Ca₂NiRuO₆(001) slab [C2/m, monoclinic], terminated by Ni over O and, on the other side, terminated by O over Ca by r2SCAN meta-GGA -> average tensile surface stress (τ11 + τ22)/2 -1.4 N/m
TiW₃N₄(100) slab [Pm3̄m, cubic], terminated by TiWN₂ over W₂N₂ and, on the other side, terminated by W₂N₂ over TiWN₂ by r2SCAN meta-GGA -> average tensile surface stress (τ11 + τ22)/2 17.1 N/m